First-principles data

crystal	symmetry	functional	remark	result
Ta-Ag-Ni-Cu compound TaAgNiCu	I-4m2	r2SCAN+rVV10	-	unit-cell volume (Z = 2) 111.8 Å³
ordered Zr2Al0.75In0.25	Imm2	MACE-MPA-0 (machine-learned potential)	-	unit cell volume (24 atoms) 501.9 Å³
gallium scandium indium nitride (GaScIn2N4)	Cm	r2SCAN+rVV10	-	unit cell volume 183.4 Å³; number of formula units Z 2
potassium bismuth hafnium oxide (KBiHf2O6)	Amm2	DFT (r2SCAN)	-	unit cell volume 280.3 Å³; number of formula units Z 2; volume per atom 14.01 Å³
Na2Hg2CTe	P-6m2	vdW-DF-cx	doubtful: it relaxed to a cell whose proportions differ from the given one's by over 8%	unit cell volume 131.6 Å³; number of atoms in the cell 6
sodium vanadium bromide (NaV3Br8)	R-3m	r2SCAN+U+rVV10	-	unit-cell volume (hexagonal axes, Z = 3) 948.2 Å³
CoWO3F2	Cmcm	PBE+U	-	volume of the unit cell 373.8 Å³; number of atoms in the cell 28
Zn4Te3Se	R-3m	rVV10	-	unit cell volume (hexagonal axes, 48 atoms) 1331 Å³
ThSi2-type BaGe2	I41/amd	optB86b-vdW	-	unit-cell volume 333.6 Å³; number of formula units Z 4; volume per atom 27.80 Å³
Ca2NCl	R-3m	DFT (r2SCAN)	-	unit cell volume (hexagonal axes) 227.2 Å³; number of formula units Z 3; volume per atom 18.93 Å³
bismuth scandium aluminum telluride (BiSc2AlTe5)	Pm	r2SCAN+rVV10	-	volume of the conventional unit cell (18 atoms) 589.3 Å³
RbFeF6	R-3	DFT (PBEsol)	-	unit-cell volume (hexagonal axes) 366.6 Å³; number of atoms in the cell 24; volume per atom 15.27 Å³
anyuiite (AuPb2)	-	EAM (force field)	doubtful: it relaxed to a cell whose proportions differ from the given one's by over 8%	volume of the conventional unit cell (Z = 4) 316.1 Å³
NiCu5	Cmmm	PET-OMAD-S (machine-learned potential)	-	cell volume 133.4 Å³; number of atoms in the cell 12
Al-Cu compound AlCu	Pm-3m	SCAN	-	volume of the unit cell 25.29 Å³; number of formula units Z 1
SiC	P-6m2	DFT (r2SCAN)	-	unit cell volume 17.94 Å³; number of formula units Z 1